DFT results

r2SCAN+SOC predicts that La2NiSi (R3m, #160) has a unit cell volume (hexagonal axes) of 275.7 Å³ and a number of atoms in the cell of 12.
r2SCAN+D3(BJ) gives AlBrS (R3m, #160) a cell volume (hexagonal axes, 9 atoms) of 220.9 Å³.
DFT (r2SCAN) predicts that AuIrLa6Ru2 (R3, #146) has a conventional cell volume (hexagonal axes) of 916.5 Å³, a number of formula units Z of 3 and a volume per atom of 30.55 Å³.
r2SCAN+rVV10 predicts that HgIn2PtRa (I4mm, #107) has a unit cell volume of 269.8 Å³ and a number of formula units Z of 2.
PET-OMat-S (machine-learned potential) predicts that PdPtSi (P-43m, #215) has a volume of the unit cell of 188.4 Å³, a number of atoms in the cell of 12 and a volume per atom of 15.70 Å³.
PET-MAD-S 1.6 (machine-learned potential) predicts that ordered Na0.5Li0.5Ta0.5Nb0.5Te2 (C2/m, #12) has a volume of the unit cell (32 atoms) of 772.5 Å³ and a volume per atom of 24.14 Å³.
PBE+U predicts that AgLiMnO2 (C2/c, #15) has a cell volume (Z = 4) of 256.0 Å³.
DFT (r2SCAN) predicts that Al2BaSi4 (I4/mmm, #139) has a unit-cell volume (14 atoms) of 326.5 Å³.
PET-OMat-S (machine-learned potential) gives Cd6S3SeTe2 (P3m1, #156) a unit cell volume of 359.9 Å³ and a number of formula units Z of 1.
DFT (r2SCAN) gives F7K3Mg2 (I4/mmm, #139) a unit-cell volume of 332.1 Å³, a number of formula units Z of 2 and a volume per atom of 13.84 Å³.
hybrid DFT (HSE06) gives P6ReV3W2 (P-31m, #162) a unit cell volume (Z = 1) of 160.6 Å³.
DFT-PBE gives GaPb3 (Fm-3m) a cell volume of 472.1 Å³, a number of atoms in the cell of 16 and a volume per atom of 29.51 Å³.